## tetragonal AuCl3Cs perovskite
r2SCAN0 results
volume of the unit cell: 622.6 Å³
number of atoms in the cell: 20

## InAl2P2Sb in P3m1
r²SCAN results
cell volume V (Z = 1): 149.0 Å³
volume per atom: 24.83 Å³